[r2SCAN meta-GGA] Co2Ni4Zn3 (space group P2/m, monoclinic): volume of the unit cell = 204.5 Å³, number of atoms in the cell = 18, volume per atom = 11.36 Å³
[LDA+U] H4NiO2Br2 (space group C2/m, monoclinic): volume of the unit cell = 217.5 Å³, number of atoms in the cell = 18
[MACE-MPA-0 (machine-learned potential)] A-type Lu2O3 (space group P-3m1): volume of the unit cell = 63.48 Å³, number of atoms in the cell = 5
[r2SCAN meta-GGA] ZnVO3 (space group R-3, rhombohedral): volume of the unit cell (hexagonal axes, Z = 12) = 604.1 Å³
[r2SCAN meta-GGA] OsTeSe (space group Pmn21, orthorhombic): volume of the unit cell = 125.4 Å³, number of formula units Z = 2
[AM05] orthorhombic ZnAs: volume of the unit cell = 305.3 Å³, number of formula units Z = 8, volume per atom = 19.08 Å³
[SevenNet-0 (machine-learned potential)] Pd2SiGe (space group Pmc21): volume of the unit cell = 126.0 Å³, number of formula units Z = 2, volume per atom = 15.75 Å³
[r2SCAN meta-GGA] Li2Ti2CoIrSi2 (space group I-42d): volume of the unit cell = 397.1 Å³, number of atoms in the cell = 32
[r²SCAN+rVV10] HfZrNbTe2 (space group I4mm): volume of the unit cell = 242.6 Å³, number of atoms in the cell = 10, volume per atom = 24.26 Å³
[r2SCAN meta-GGA] ZnSe (space group P42/mnm, tetragonal): volume of the unit cell = 191.2 Å³, number of formula units Z = 4
[PET-OMat-S (machine-learned potential)] HfO2 (space group P3121, trigonal): volume of the unit cell (Z = 3) = 224.0 Å³
[DFT (PBEsol)] ZrGeSi2O8 (space group Pm, monoclinic): volume of the unit cell (12 atoms) = 113.2 Å³, volume per atom = 9.431 Å³
[HSE06 hybrid DFT] Ba2LaNbO6 (space group C2/m): volume of the unit cell = 320.3 Å³, number of formula units Z = 2
[HSE06 hybrid DFT] CaZn4Se5 (space group I-4m2, tetragonal): volume of the unit cell = 505.5 Å³, number of atoms in the cell = 20
[r²SCAN+rVV10] AgSe (space group R-3m, rhombohedral): volume of the unit cell (hexagonal axes) = 295.8 Å³, number of atoms in the cell = 12
[DFT-LDA] Mn2NAs (space group P-6m2, hexagonal): volume of the unit cell = 40.30 Å³, number of formula units Z = 1, volume per atom = 10.07 Å³
[r²SCAN+rVV10] LiCaBi (space group P-62m, hexagonal): volume of the unit cell = 235.1 Å³, number of formula units Z = 3, volume per atom = 26.12 Å³
[r2SCAN meta-GGA] K2Pt (space group Fm-3m, cubic): volume of the unit cell = 430.0 Å³, number of atoms in the cell = 12, volume per atom = 35.83 Å³
[r2SCAN meta-GGA] NbPt3Al2 (space group P4/mmm, tetragonal): volume of the unit cell = 89.54 Å³, number of formula units Z = 1, volume per atom = 14.92 Å³
[RPBE] MnP-type PtGe (space group Pnma): volume of the unit cell = 137.7 Å³, number of atoms in the cell = 8, volume per atom = 17.21 Å³
[r²SCAN+U] olivine MgNiSiO4: volume of the unit cell (28 atoms) = 287.6 Å³
[HSE06 hybrid DFT] Zn3IrAu2 (space group P4/mmm, tetragonal): volume of the unit cell (6 atoms) = 90.82 Å³
[PET-MAD-S 1.6+D3(BJ) (machine-learned potential)] PTaF8 (space group Cmmm, orthorhombic): volume of the unit cell = 292.2 Å³, number of formula units Z = 2
[PBE+D3] tetragonal NaBH4 (space group P42/nmc, tetragonal): volume of the unit cell (12 atoms) = 103.4 Å³
[AM05] Zn6SnO8 (space group Fm-3m, cubic): volume of the unit cell (Z = 4) = 639.9 Å³
[BLYP] NaSnP (space group P63mc, hexagonal): volume of the unit cell (Z = 2) = 170.2 Å³
[r2SCAN meta-GGA] CuRu2Br6 (space group Cm, monoclinic): volume of the unit cell = 434.5 Å³, number of atoms in the cell = 18
[r2SCAN meta-GGA] CuCdAlTe3 (space group Cm, monoclinic): volume of the unit cell (Z = 2) = 357.7 Å³
[r2SCAN meta-GGA] Nb3In (space group Fm-3m, cubic): volume of the unit cell = 303.6 Å³, number of formula units Z = 4
[r2SCAN meta-GGA] sulphohalite (Na6(SO4)2ClF): volume of the unit cell (Z = 4) = 1011 Å³, volume per atom = 14.04 Å³
[MACE-MPA-0 (machine-learned potential)] GaGeN2 (space group P63/mmc, hexagonal): volume of the unit cell (Z = 2) = 99.20 Å³
[r2SCAN meta-GGA] SrMn2Sb2 (space group P-3m1, trigonal) (remark: not the ground state; doubtful: it relaxed to a cell whose proportions differ from the given one's by over 8%): volume of the unit cell (Z = 1) = 145.5 Å³